DFT (LDA) gives Mn3GaN [Pm-3m, No. 221] a cell volume V of 50.44 Å³ and a number of formula units Z of 1.

r2SCAN+U gives BiCoO4 [I4_1md, No. 109] a volume of the unit cell of 284.4 Å³ and a number of formula units Z of 4.

mBEEF predicts that Mg2Cd3S2Te3 [Imm2] has a volume of the conventional unit cell of 607.2 Å³, a number of formula units Z of 2 and a volume per atom of 30.36 Å³.

DFT-r2SCAN gives CrAu7 [P4/mmm, No. 123] a cell volume (8 atoms) of 138.7 Å³.

r2SCAN+rVV10 predicts that PbB2HfO6 [R-3, No. 148] has a cell volume V (hexagonal axes, Z = 3) of 359.9 Å³ and a volume per atom of 12.00 Å³.

MACE-MPA-0 (machine-learned potential) predicts that Bi2FeAlO6 [P4/mmm] has a volume of the unit cell of 115.8 Å³ and a number of formula units Z of 1.

DFT-PBEsol predicts that inverse Heusler Fe2CoSi [F-43m] has a volume of the conventional unit cell of 169.4 Å³ and a number of atoms in the cell of 16.

DFT-PBEsol predicts that Ir4Co [R-3m, No. 166] has a cell volume V (hexagonal axes, 15 atoms) of 201.6 Å³ and a volume per atom of 13.44 Å³.

DFT-r2SCAN gives Nb2Cr4C3 [P4/nmm, No. 129] a unit cell volume (18 atoms) of 209.9 Å³ and a volume per atom of 11.66 Å³.

MACE-MPA-0 (machine-learned potential) predicts that rock-salt ScSe [Fm-3m] has a unit-cell volume of 162.7 Å³ and a number of atoms in the cell of 8.

DFT-r2SCAN gives Sc4OsHg3 [P4/mmm, No. 123] a cell volume V (Z = 1) of 160.4 Å³ and a volume per atom of 20.05 Å³.

MS-B86bl gives CsCl-type LiPd a volume of the conventional unit cell (Z = 1) of 26.26 Å³.